First-principles data

With r2SCAN, we obtain for ordered Mg0.5Zn0.5Ni (No. 139) a quadrupole coupling size (Ni) of 4.69 MHz, a highest NQR line (Ni) of 2.35 MHz, a field gradient Vzz (Zn) of -1.28 ×10²¹ V/m², a field gradient's asymmetry (Zn) of 0.00, a quadrupole coupling size (Zn) of 3.77 MHz and a highest NQR line (Zn) of 1.13 MHz.
With r2SCAN+rVV10, we obtain for orthorhombic perovskite NaMgF3(001) on an orthorhombic Rh2O3(010) substrate, lattice match 3 a work of separation of 2.05 J/m², a shortest distance across of 2.04 Å and an interface dipole of -1.18 eV.
Calculations on Ru6CrTi5 (No. 71) with r2SCAN yield a volume of 14 Å³ per atom.
With r2SCAN+U, we obtain for CsSrCrO4 (P21/m) a magnetisation of 0.085 T.
With r2SCAN, we obtain for Ru2CrSb (Fm-3m) a largest spin moment within a sphere of 3.03 μB.
With rev-vdW-DF2, we obtain for La2PbI2 (R-3m) (+0.5% biaxial strain in the (001) plane) an energy relative to the unstrained cell of 0.306 meV/atom and a mean in-plane stress, positive in tension of 0.257 GPa.
Calculations on Al2ZnSiP4 (No. 121) with r2SCAN yield a lowest optical phonon at the zone centre (negative if imaginary) of 124.8 cm⁻¹.
Calculations on ordered BaSe0.8Te0.2 (No. 71) with r2SCAN (remark: without LO-TO splitting) yield a highest zone-center phonon of 149 cm⁻¹.
Calculations on n-type conduction in HfSrSiO5 (No. 15) with r2SCAN + spin-orbit coupling yield a Seebeck coefficient at 600 K (doping 1e+18 per cm³) of -572 μV/K, a Seebeck coefficient at 600 K (doping 1e+19 per cm³) of -376 μV/K, a Seebeck coefficient at 600 K (doping 1e+20 per cm³) of -193 μV/K and a Seebeck coefficient at 600 K (doping 1e+21 per cm³) of -81 μV/K.
With r2SCAN, we obtain for BeZr4N2 (No. 63) a volume of 15 Å³ per atom.
With r2SCAN, we obtain for Ag6Cu (No. 139) a volume of 16 Å³ per atom.
With r2SCAN+U, we obtain for NiCaSi2O6 (No. 15) (at 600 K) a frequency below which heat is carried in 100 nm grains (50%) of 114 cm-1 and a frequency below which heat is carried in 100 nm grains (90%) of 448 cm-1.
Calculations on BiRuSb (No. 14) with r2SCAN yield an electrons per atom (filled shells, Ru 4d) of 7.5, a band centre from the valence band top (filled shells, Ru 4d) of -2.17 eV, an electrons per atom (filled shells, Bi 6s) of 1.7, a band centre from the valence band top (filled shells, Bi 6s) of -11.03 eV, an electrons per atom (filled shells, Bi 6p) of 3.1 and a band centre from the valence band top (filled shells, Bi 6p) of -3.02 eV.
Calculations on Ag3MoBr2Cl6 (C2/m) with r2SCAN+U+rVV10 yield a formation energy of -0.7 eV per atom.
Calculations on SnMgN2 (No. 122) with r2SCAN yield an elastic constant (C11) of 176 GPa, an elastic constant (C12) of 106 GPa, an elastic constant (C13) of 115 GPa, an elastic constant (C33) of 184 GPa, an elastic constant (C44) of 103 GPa and an elastic constant (C66) of 95.4 GPa.
Calculations on PtBa3O5 (No. 127) with r2SCAN yield a mean spins with what they induce (Pt) of 1.99 μB.